Simulation summary

According to DFT-r2SCAN, orthorhombic Ir1 Rh1 Ru1 Ti1 (space group No. 47) has a density of states at the Fermi level of 1.04 per eV per atom.
At the DFT-r2SCAN level, hexagonal La1 Si6 Sr2 (space group No. 191) shows a density of states at the Fermi level of 0.53 per eV per atom.
According to r2SCAN+rVV10, rhombohedral Br1 O1 U1 (space group No. 166) has a density of states at the Fermi level of 0.048 per eV per atom.
At the DFT-r2SCAN level, orthorhombic Ni1 Pt1 Ru2 (space group No. 25) shows a density of states at the Fermi level of 0.90 per eV per atom.
According to DFT-r2SCAN, LaNiIn (space group P-62m) has a density of states at the Fermi level of 0.94 per eV per atom.
At the DFT-r2SCAN level, Ca4Al2Sn5 (space group P2/m) shows a density of states at the Fermi level of 0.27 per eV per atom.
According to DFT-r2SCAN, tetragonal copper(I) phosphate (space group No. 121) has a density of states at the Fermi level of 0.096 per eV per atom.
At the DFT-r2SCAN level, ZrCu2P2 (space group Cmcm) shows a density of states at the Fermi level of 0.26 per eV per atom.